First-principles data

Calculations on Pd4Ni (I4/mmm) with HSE06 yield a net magnetic moment of 2.46 μB per formula unit.
With HSEsol, we obtain for TlI-type silver(I) chloride a total spin moment of 0.00 μB per formula unit.
With r²SCAN, we obtain for MnCo₂ (P3̄m1) a net moment of 7.22 μB/formula unit.
Calculations on YGa (Cmcm) with vdW-DF2 yield a net magnetic moment of 0.00 μB/formula unit.
With PBE, we obtain for Fe3Si (Fm-3m) a magnetic moment per formula unit of 4.61 μB.
Calculations on Ba₂RuAlO₆ (Fm3̄m) with optB88-vdW (remark: not the ground state) yield a magnetic moment of 2.56 μB per formula unit.
With BLYP, we obtain for MnSeO₄ (manganese selenate) (Cmcm) (remark: not the ground state) a total spin moment of 5.00 μB per formula unit.
With r²SCAN, we obtain for Pr₂O₂S (praseodymium oxysulfide) (P3̄m1) (remark: 4f moments left out) a net magnetic moment per f.u. of 0.00 Bohr magnetons.
Calculations on double perovskite Cs₂AgAuCl₆ (I4/mmm) with r²SCAN yield a total magnetic moment per formula unit of 0.00 μB.
With r²SCAN, we obtain for BiCuPtS3 (P212121) a magnetic moment per formula unit of 0.00 μB.
Calculations on Ra₃Er₂O₅Br₂ (I4/mmm) with r²SCAN (remark: 4f moments left out) yield a total magnetic moment of 0.00 μB per formula unit.
Calculations on Sr₃Zn₂Ge₂ (Immm) with r²SCAN yield a total spin moment of 0.00 μB/formula unit.
Calculations on BaAgNiMn3F11 (R3c) with r²SCAN yield a net moment of 0.00 μB/formula unit.
Calculations on Ca3GeO (Pnma) with r²SCAN yield a total spin moment of 0.00 μB/formula unit.
With r²SCAN+U, we obtain for Mn2OF2 (C2/c) a magnetic moment per formula unit of 0.00 μB.
With PBEsol, we obtain for perovskite CaTcO₃ a total magnetic moment of 0.00 μB/formula unit.
With r²SCAN+rVV10, we obtain for InAlSb₂ (P4̄m2) a net moment per formula unit of 0.00 μB.
Calculations on ScNiAl₂ (P4/mmm) with r²SCAN (remark: the magnetic order is undecided) yield a net moment of 0.38 μB/formula unit.
With r²SCAN, we obtain for Mg₂CrPO₆ (Cmcm) a total spin moment of 0.00 μB per formula unit.
With r²SCAN+rVV10, we obtain for Mn₃Ni₂ (P4/mmm) a M_tot of 13.19 μB per formula unit.
Calculations on Ba₃Sc₂F₁₂ (P4/mbm) with r²SCAN yield a net magnetic moment of 0.00 μB/formula unit.
Calculations on Fe₂PdPt₃Ni₂ (Pmmm) with TPSS yield a M_tot of 9.50 μB per formula unit.
With r²SCAN, we obtain for MgTa2O6 (P42/mnm) a net moment per formula unit of 0.00 μB.
With r²SCAN+rVV10, we obtain for (HXe)(BO) (R3m) a net moment per formula unit of 0.00 μB.